Q: What does DFT-r2SCAN give for Ga2PtSc4Zn (R-3m, no. 166)?
A: The volume of the conventional unit cell (hexagonal axes, 24 atoms) is 441.4 Å³.

Q: What does MACE-MPA-0 (machine-learned potential) give for AgAu2HfZr5 (Fmm2, no. 42)?
A: The volume of the conventional unit cell is 761.0 Å³ and the number of formula units Z is 4.

Task: estimate the DFT-PBEsol result for GeLi4Pb2S4Se4Sn (P2, no. 3).
Answer: volume of the unit cell 358.8 Å³ and number of formula units Z 1

Q: What does DFT-r2SCAN give for CuMnZr2 (P4/mmm, no. 123)?
A: The unit-cell volume is 66.73 Å³ and the number of formula units Z is 1.

Q: What does DFT-PBE give for Zr2CS MAX phase (P63/mmc)?
A: The volume of the conventional unit cell (8 atoms) is 124.0 Å³.

Task: estimate the DFT-HSE06 result for Cr4N (Cmmm, no. 65) (remark: doubtful: it relaxed to a cell whose proportions differ from the given one's by over 8%).
Answer: conventional cell volume (10 atoms) 101.7 Å³

Task: estimate the r²SCAN+rVV10 result for RbPd2As2 (Pnma).
Answer: unit-cell volume 486.0 Å³ and number of atoms in the cell 20

Task: estimate the DFT-HSE06 result for ScCuAlIn (Pmmm).
Answer: cell volume V 72.57 Å³ and number of formula units Z 1

Task: estimate the DFT-r2SCAN result for GeO4Sn (I4_1md, no. 109).
Answer: unit cell volume 257.1 Å³ and number of formula units Z 4

Q: What does DFT-r2SCAN give for Sc2Hf2Co3 (R-3m)?
A: The unit cell volume (hexagonal axes) is 353.5 Å³ and the number of atoms in the cell is 21.

Q: What does BLYP give for bromargyrite (AgBr)?
A: The unit cell volume (8 atoms) is 216.8 Å³ and the volume per atom is 27.10 Å³.

Q: What does r²SCAN+D3(BJ) give for Cl3Sn (C2/m, no. 12)?
A: The unit cell volume (16 atoms) is 549.0 Å³ and the volume per atom is 34.31 Å³.